Calculated properties

We ran DFT (r2SCAN) on zinc-blende silver(I) iodide and found that its volume of the unit cell is 283.6 Å³ and its number of formula units Z is 4.
When CaCu2O3 (Pmmn, No. 59) is calculated with DFT (r2SCAN), the unit cell volume is 146.3 Å³ and the number of formula units Z is 2.
When ordered AlSb0.5As0.5 (P-4m2, No. 115) is calculated with DFT (PBE), the unit cell volume is 106.9 Å³ and the number of atoms in the cell is 4.
When AlAs6In5 (P-4m2, No. 115) is calculated with DFT (PBEsol), the conventional cell volume (Z = 1) is 327.3 Å³ and the volume per atom is 27.28 Å³.
When KCmSe2 (R-3m, No. 166) is calculated with r2SCAN+rVV10, the unit cell volume (hexagonal axes, 12 atoms) is 356.5 Å³.
When Ge2Hf3 (P4/mbm, No. 127) is calculated with vdW-DF2, the conventional cell volume is 201.5 Å³, the number of atoms in the cell is 10 and the volume per atom is 20.15 Å³.
We ran r2SCAN+rVV10 on FeMnPt4Ti2 (Cmmm, No. 65) and found that its unit cell volume is 232.6 Å³ and its number of atoms in the cell is 16.
When Cs3I12Pb4Rb (Pm, No. 6) is calculated with DFT (r2SCAN), the unit cell volume is 920.2 Å³ and the number of formula units Z is 1.
We ran MACE-MPA-0 (machine-learned potential) on AlC2Hf7N2 (Pmm2, No. 25) and found that its volume of the unit cell (Z = 1) is 184.1 Å³.
We ran DFT (PBE) on Li2NbO6Sb (R-3, No. 148) and found that its unit-cell volume (hexagonal axes) is 331.3 Å³, its number of formula units Z is 3 and its volume per atom is 11.04 Å³.
When AgO2Pd (Pmmm, No. 47) is calculated with DFT (r2SCAN), the conventional cell volume (Z = 1) is 54.52 Å³ and the volume per atom is 13.63 Å³.
We ran r2SCAN+U on CoCsCuF6 (C2/c, No. 15) and found that its cell volume V is 549.4 Å³ and its number of formula units Z is 4.
When B4S3Ti5 (P-6m2, No. 187) is calculated with DFT (PBE), the unit cell volume (Z = 1) is 138.4 Å³.
We ran DFT (r2SCAN) on AuBaSb (P63/mmc, No. 194) and found that its cell volume V is 188.0 Å³, its number of atoms in the cell is 6 and its volume per atom is 31.33 Å³.
We ran DFT (PBE) on CdPb3Rh2 (Fmm2, No. 42) and found that its unit cell volume (24 atoms) is 529.6 Å³.
When AlBiO2 (C2/m, No. 12) is calculated with DFT-LDA, the unit cell volume is 106.7 Å³ and the number of atoms in the cell is 8.